Computed values

Within HSE06 + spin-orbit coupling, orthorhombic Li$_3$RhH$_4$ (Cmcm, No. 63) is found to have an intrinsic a-axis conductivity normalised by the relaxation time τ at 600 K of 0.0046 ×10¹⁸ per Ω m s, an intrinsic a-axis conductivity normalised by the relaxation time τ at 900 K of 0.20 ×10¹⁸ per Ω m s, a b-axis electrical conductivity per relaxation time σ/τ of the undoped material at 600 K of 0.00039 ×10¹⁸ per Ω m s, a b-axis electrical conductivity per relaxation time σ/τ of the undoped material at 900 K of 0.015 ×10¹⁸ per Ω m s, a σ$_{cc}$/τ at zero doping and T = 600 K of 0.00023 ×10¹⁸ per Ω m s and a σ$_{cc}$/τ at zero doping and T = 900 K of 0.0087 ×10¹⁸ per Ω m s.

TaS3 (P21/m) was studied in HSE06 + spin-orbit coupling, where its intrinsic conductivity normalised by the scattering time τ along the axis of highest σ at 300 K equals 0.00034 ×10¹⁸ per Ω m s, its intrinsic conductivity normalised by the scattering time τ along the axis of highest σ at 600 K equals 0.10 ×10¹⁸ per Ω m s, its intrinsic conductivity normalised by the scattering time τ along the axis of highest σ at 900 K equals 0.87 ×10¹⁸ per Ω m s, its undoped electrical conductivity over relaxation time along the second principal axis at 300 K equals 0.00023 ×10¹⁸ per Ω m s, its undoped electrical conductivity over relaxation time along the second principal axis at 600 K equals 0.070 ×10¹⁸ per Ω m s and its undoped electrical conductivity over relaxation time along the second principal axis at 900 K equals 0.54 ×10¹⁸ per Ω m s.

Ag2SiS3 (Cmc21) was studied in r²SCAN + spin-orbit coupling, where its intrinsic a-axis conductivity normalised by the relaxation time τ at 900 K equals 0.00016 ×10¹⁸ per Ω m s, its b-axis electrical conductivity per relaxation time σ/τ of the undoped material at 900 K equals 0.00015 ×10¹⁸ per Ω m s and its σ$_{cc}$/τ at zero doping and T = 900 K equals 0.00021 ×10¹⁸ per Ω m s.

tetragonal Sr$_2$AgCuSe$_2$F$_2$ (P$\bar{4}$m2, No. 115) was studied in r²SCAN + spin-orbit coupling, where its intrinsic a-axis conductivity normalised by the relaxation time τ at 900 K equals 0.00092 ×10¹⁸ per Ω m s and its σ$_{cc}$/τ at zero doping and T = 900 K equals 0.00048 ×10¹⁸ per Ω m s.